Computed values

Q: What does r²SCAN+U shifted to the HSE06 gap give for elpasolite K₂NaCrF₆?
A: The onset of direct absorption at 10 per μm is 8.82 eV, the direct absorption at 589 nm is 0.00 per μm and the efficiency of an ideal solar cell 0.5 μm thick by direct absorption is 0.0 %.

Task: estimate the r²SCAN result for silver titanium tungsten oxide (AgTiWO₆) (No. 15).
Answer: largest spin moment within a sphere 0.43 μB and best other order less best altermagnet -21 meV per magnetic atom

Q: What does r²SCAN+rVV10 with HSE06 band edges give for I4/mmm Sr4As2O(001) on R-3c IrF3(10-11)?
A: The valence offset (film less substrate) is 1.84 eV and the conduction offset (film less substrate) is 0.36 eV.

Task: estimate the DFT-LDA result for Co4Al3Si (P4/mmm).
Answer: magnetic moment 0.06 μB per atom